DFT results

When Y8SiTe3S3 (space group R-3m) is calculated with r2SCAN+rVV10, the electrons per atom (filled shells, Y 4d) is 2.2, the band centre from the Fermi level (filled shells, Y 4d) is -2.98 eV, the electrons per atom (filled shells, Si 3p) is 3.2, the band centre from the Fermi level (filled shells, Si 3p) is -2.06 eV, the electrons per atom (filled shells, Te 5s) is 1.6 and the band centre from the Fermi level (filled shells, Te 5s) is -12.48 eV.

When LaTiN₂ (lanthanum titanium nitride) (space group P4/nmm) is calculated with r²SCAN, the electrons per atom (filled shells, La 5d) is 1.7, the band centre from the Fermi level (filled shells, La 5d) is -2.86 eV, the electrons per atom (filled shells, La 4f) is 0.2, the band centre from the Fermi level (filled shells, La 4f) is -2.68 eV, the electrons per atom (filled shells, Ti 3d) is 2.3 and the band centre from the Fermi level (filled shells, Ti 3d) is -4.56 eV.

When Ca₂TiMoO₆ (calcium titanium molybdenum oxide) (space group P1̄) is calculated with r2SCAN+U, the electrons per atom (filled shells, Ti 3d) is 1.9, the band centre from the valence band top (filled shells, Ti 3d) is -4.41 eV, the electrons per atom (filled shells, Mo 4d) is 3.8, the band centre from the valence band top (filled shells, Mo 4d) is -4.05 eV, the electrons per atom (filled shells, O 2p) is 5.1 and the band centre from the valence band top (filled shells, O 2p) is -3.67 eV.

We ran r²SCAN on Zr₃NbN (zirconium niobium nitride) (space group Pm3̄m) and found that its electrons per atom (filled shells, Zr 4d) is 2.8, its band centre from the Fermi level (filled shells, Zr 4d) is -1.93 eV, its electrons per atom (filled shells, Nb 4d) is 4.3, its band centre from the Fermi level (filled shells, Nb 4d) is -1.25 eV, its electrons per atom (filled shells, N 2p) is 4.1 and its band centre from the Fermi level (filled shells, N 2p) is -4.68 eV.

We ran r²SCAN on Sr₂AgAl₄Si₃ (strontium silver aluminum silicide) (space group P4̄m2) and found that its electrons per atom (filled shells, Ag 4d) is 9.8, its band centre from the Fermi level (filled shells, Ag 4d) is -5.88 eV, its electrons per atom (filled shells, Al 3p) is 2.3, its band centre from the Fermi level (filled shells, Al 3p) is -4.09 eV, its electrons per atom (filled shells, Si 3p) is 3.2 and its band centre from the Fermi level (filled shells, Si 3p) is -3.80 eV.

We ran r2SCAN+rVV10 on AgHg₂Br₅ (silver mercury bromide) (space group Cm) and found that its electrons per atom (filled shells, Ag 4d) is 9.9, its band centre from the valence band top (filled shells, Ag 4d) is -2.33 eV, its electrons per atom (filled shells, Hg 5d) is 10, its band centre from the valence band top (filled shells, Hg 5d) is -6.36 eV, its electrons per atom (filled shells, Br 4p) is 5.5 and its band centre from the valence band top (filled shells, Br 4p) is -2.33 eV.

When Bi₄V₂O₁₁ (bismuth vanadium oxide) (space group C2) is calculated with r²SCAN, the electrons per atom (filled shells, Bi 6s) is 1.8, the band centre from the valence band top (filled shells, Bi 6s) is -8.02 eV, the electrons per atom (filled shells, Bi 6p) is 1.3, the band centre from the valence band top (filled shells, Bi 6p) is -3.47 eV, the electrons per atom (filled shells, V 3d) is 2.9 and the band centre from the valence band top (filled shells, V 3d) is -3.61 eV.

We ran r²SCAN on InHf₄C₂S (space group P6̄m2) and found that its electrons per atom (filled shells, Hf 5d) is 2.9, its band centre from the Fermi level (filled shells, Hf 5d) is -3.47 eV, its electrons per atom (filled shells, In 5s) is 1.1, its band centre from the Fermi level (filled shells, In 5s) is -5.46 eV, its electrons per atom (filled shells, In 5p) is 2.2 and its band centre from the Fermi level (filled shells, In 5p) is -2.56 eV.

We ran r²SCAN on TlHfTaO₆ (thallium hafnium tantalum oxide) (space group P4₂nm) and found that its electrons per atom (filled shells, Tl 6s) is 0.7, its band centre from the valence band top (filled shells, Tl 6s) is -5.76 eV, its electrons per atom (filled shells, Tl 6p) is 0.7, its band centre from the valence band top (filled shells, Tl 6p) is -3.50 eV, its electrons per atom (filled shells, Hf 5d) is 1.6 and its band centre from the valence band top (filled shells, Hf 5d) is -3.36 eV.

When HoDyNBr₃ (space group C2/m) is calculated with r2SCAN+rVV10, the electrons per atom (filled shells, Dy 5d) is 1.5, the band centre from the valence band top (filled shells, Dy 5d) is -2.32 eV, the electrons per atom (filled shells, Ho 5d) is 1.6, the band centre from the valence band top (filled shells, Ho 5d) is -2.41 eV, the electrons per atom (filled shells, N 2p) is 4.1 and the band centre from the valence band top (filled shells, N 2p) is -1.08 eV.

When MgZrPd₆ intermetallic (space group P4/mmm) is calculated with r²SCAN, the electrons per atom (filled shells, Zr 4d) is 2.8, the band centre from the Fermi level (filled shells, Zr 4d) is -2.97 eV, the electrons per atom (filled shells, Pd 4d) is 9.4 and the band centre from the Fermi level (filled shells, Pd 4d) is -2.70 eV.

When C₂₆H₁₉N₃O₆ (space group C2) is calculated with r2SCAN+rVV10, the electrons per atom (filled shells, C 2p) is 2.7, the band centre from the valence band top (filled shells, C 2p) is -4.90 eV, the electrons per atom (filled shells, H 1s) is 0.7, the band centre from the valence band top (filled shells, H 1s) is -5.84 eV, the electrons per atom (filled shells, O 2p) is 4.7 and the band centre from the valence band top (filled shells, O 2p) is -3.43 eV.